Within DFT-PBEsol, FeNiCl4 [Cmmm, no. 65] is found to have a volume of the unit cell of 218.3 Å³, a number of atoms in the cell of 12 and a volume per atom of 18.19 Å³. Within LAK, TaTiC2 [R-3m, no. 166] is found to have a cell volume V (hexagonal axes, 12 atoms) of 130.6 Å³. Na5PuO5 [C2/m] was studied in DFT-r2SCAN, where its unit cell volume equals 308.7 Å³, its number of formula units Z equals 2 and its volume per atom equals 14.03 Å³. SrPt2SnBi [P21/m, no. 11] was studied in r2SCAN+rVV10, where its cell volume equals 240.6 Å³, its number of atoms in the cell equals 10 and its volume per atom equals 24.06 Å³. Ga4PAsSb2 [Pm, no. 6] was studied in DFT-PBE, where its volume of the unit cell equals 207.4 Å³ and its number of formula units Z equals 1. Ca7GeRu16O48 [Cm, no. 8] was studied in DFT-r2SCAN, where its cell volume V (144 atoms) equals 1804 Å³. ordered Hf0.5Zr1.5V [Fd-3m, no. 227] was studied in DFT-PBE, where its unit cell volume equals 1889 Å³, its number of atoms in the cell equals 96 and its volume per atom equals 19.68 Å³. Within DFT (LDA), IrCuAl2 [P-6m2, no. 187] is found to have a conventional cell volume of 53.87 Å³ and a number of atoms in the cell of 4. Within PBE+D3(BJ), W4SeTe7 [Pm, no. 6] is found to have a unit cell volume of 289.9 Å³ and a number of formula units Z of 1. CoNi2PdGe4 [Pm, no. 6] was studied in DFT-PBEsol, where its volume of the unit cell (8 atoms) equals 109.4 Å³. Fe6MnGe [P4/mmm, no. 123] was studied in DFT-PBEsol, where its cell volume V equals 88.76 Å³ and its number of atoms in the cell equals 8. Na2Li3SbO5 [Cm] was studied in MACE-MPA-0 (machine-learned potential), where its unit cell volume (22 atoms) equals 256.8 Å³. Within DFT-r2SCAN, RbZrSbO5 [Pnma, no. 62] is found to have a cell volume (32 atoms) of 506.9 Å³. Within HSE06+D3(BJ), C17H10N5O8Te4 [P-1, no. 2] (remark: doubtful: the cell isn't fully relaxed) is found to have a cell volume V (88 atoms) of 1126 Å³. Within r2SCAN+D3(BJ)-ATM, CuGa2PS2 [I-4m2, no. 119] is found to have a unit-cell volume (12 atoms) of 227.5 Å³. AlGe3N5 [P63mc, no. 186] was studied in DFT-r2SCAN, where its unit cell volume equals 197.6 Å³, its number of atoms in the cell equals 18 and its volume per atom equals 10.98 Å³. Within DFT-PBEsol, YScTa2O8 [P2, no. 3] is found to have a volume of the conventional unit cell of 144.5 Å³, a number of atoms in the cell of 12 and a volume per atom of 12.04 Å³. Within DFT-PBEsol, Li3Pb [Fm-3m, no. 225] is found to have a cell volume V of 289.4 Å³, a number of atoms in the cell of 16 and a volume per atom of 18.09 Å³. Cs4Na3SrSbTe3 [C2/m, no. 12] was studied in HSE06+D3, where its unit cell volume equals 1879 Å³ and its number of formula units Z equals 4. Within DFT-r2SCAN, MgPd6Au8 [R-3, no. 148] is found to have a unit-cell volume (hexagonal axes) of 752.4 Å³ and a number of atoms in the cell of 45. Within DFT (LDA), CaPbTi2O6 [P4mm, no. 99] is found to have a unit-cell volume (10 atoms) of 116.1 Å³. Within DFT-r2SCAN, Zn3ScInSe6 [R3, no. 146] is found to have a cell volume (hexagonal axes, 33 atoms) of 850.8 Å³. VNi5 [P4/mmm, no. 123] was studied in MACE-MPA-0 (machine-learned potential), where its volume of the conventional unit cell (Z = 1) equals 67.20 Å³. InB3N3P [Amm2, no. 38] was studied in GFN1-xTB (tight binding), where its unit cell volume (Z = 2) equals 358.8 Å³.